{"formula": "a-ZrO₂ covered by crystalline Ag₃Ni, with 4.5 interfacial O atoms per nm²", "xc": "r2SCAN with HSE06 band edges", "remark": "a learned potential made the glass; doubtful", "hole injection barrier [eV]": 2.417}
{"formula": "Cu₂MgSiTe₄", "sg": "No. 121", "case": "evaluated at temperature T = 600 K", "xc": "r2SCAN+rVV10", "median free path ℓ of the phonons that carry heat [nm]": 57, "median heat-carrier speed [km s⁻¹]": 1.9, "τ_median of heat-conducting phonons [ps]": 26}
{"formula": "Nb4N3", "sg": "R-3m", "xc": "r²SCAN", "ΔHf [eV atom⁻¹]": -1.1}
{"formula": "Sr₂Pd₄ZnGa₃", "sg": "No. 115", "xc": "r²SCAN", "G-modulus [GPa]": 19.2, "Young's modulus of elasticity [GPa]": 53.6, "Poisson's ratio ν": 0.40, "ρ [g/cm³]": 7.32, "incompressibility K [GPa]": 86.3, "universal anisotropy index (5G_V/GR + KV/KR − 6)": 1.9}
{"formula": "BaAl2TiO6", "sg": "C2/c", "xc": "r²SCAN", "Vzz at the Ba nucleus [×10²¹ V/m²]": 15.0, "asymmetry parameter η of the Ba EFG tensor": 0.06, "unsigned quadrupole coupling constant (QCC) of Ba [MHz]": 85.4, "highest nuclear quadrupole resonance frequency of barium [MHz]": 42.7, "Vzz at the Al nucleus [×10²¹ V/m²]": 0.73, "asymmetry parameter η of the Al EFG tensor": 0.50}
{"formula": "Ba8P3NI4", "sg": "R-3m", "xc": "r2SCAN+rVV10", "5p orbital population per I atom (occupied states)": 5.7, "DOS-weighted average of E − E_VBM over occupied I 5p states [eV]": -3.51}
{"formula": "Mg2Zn2S3Te", "sg": "R3m", "case": "+0.75% biaxial strain in the (0001) plane", "xc": "r2SCAN+rVV10", "calculated energy gap [eV]": 0.8}
{"formula": "Ti₈Ru₃Pd", "sg": "No. 123", "xc": "r²SCAN", "G-modulus [GPa]": 82.8, "Young's modulus of elasticity [GPa]": 213, "Poisson's ratio ν": 0.29, "ρ [g/cm³]": 7.15, "incompressibility K [GPa]": 168, "universal anisotropy index (5G_V/GR + KV/KR − 6)": 0.14}